## In2TeSe2 in I41md, tetragonal
hybrid DFT (HSE06) results
calculated Eg^dir: 2.20 eV

## PtOsO4 in Cmmm, orthorhombic
DFT (PBEsol) results
electrical resistivity of a square nanowire 8 nm wide at room temperature: 72.9 μΩ-cm

## LuO(OH) in Pmn21, orthorhombic
r2SCAN+D4 results
formation energy from the elements: -2.85 eV/atom

## AlCmO3 in R-3c, rhombohedral
r2SCAN, averaged at 300 K results
average hole effective mass: 2.06 mₑ

## CsHBr2 in Pnma, orthorhombic
r2SCAN+rVV10 results
D_calc: 3.96 g cm⁻³
energy relative to competing phases: -10 meV/atom
E_coh: 2.72 eV/atom

## Sr2BC2N2(CN) in C2
DFT (r2SCAN) results
average volume per atom: 15.4 A^3/atom

## Hf2MnOs in Fm-3m, cubic, double counting: fixed, kelvin: 600
PBEsol+DMFT at 600 K with a fixed double counting results
magnetic-ion contribution to the states at the poorer edge of the DMFT gap (0 if there is no gap or a wide band sets it): 0.0 %

## HfMoN in P3m1, trigonal
DFT (PBEsol) results
D_calc: 11.87 g cm⁻³
mean nearest-neighbor separation: 2.144 Å
unit-cell edge length a: 3.127 Å
lattice parameter c: 4.765 Å
avg. NN distance at the N site (6 neighbors): 2.156 Å

## YGa2 in P6/mmm, hexagonal, -0.75% (11-20) biaxial strain
optB86b-vdW results
calculated band gap: 0.00 eV
experiment: unstrained YGa2 (C32, P6/mmm): band gap = 0 eV (a metal, no gap)

## Li3BiS3 in Pmn21, orthorhombic
r2SCAN+rVV10 results
remark: or more
heaviest principal electron mass: 50 mₑ

## SnBr2 in Pmn21, orthorhombic
DFT (r2SCAN) results
D_calc: 4.31 g cm⁻³
E_coh: 2.77 eV/atom
experiment: SnBr2 (Pnma): density = 4.92 g/cm³, cohesive energy = 193 kcal/mol (298 K)

## Ba2Ga3Al in Cm
DFT (r2SCAN) results
net magnetic moment μ: 0.00 Bohr magnetons per atom

## UIr2As2 in P4/nmm, tetragonal
DFT (PBE) results
D_calc: 14.15 g cm⁻³
energy relative to competing phases: 198 meV/atom
E_coh: 5.78 eV/atom
DOS at EF: 1.44 per eV per atom

## MnFeCoNi in F-43m
DFT (r2SCAN) results
energy relative to competing phases: 60 meV/atom
DOS at EF: 0.55 per eV per atom

## NaScS2 in P63/mmc, hexagonal
DFT (r2SCAN) results
net magnetic moment μ: 0.00 Bohr magnetons per atom

## LiAuCl2 in R-3m, rhombohedral
r2SCANh results
calculated band gap: 3.91 eV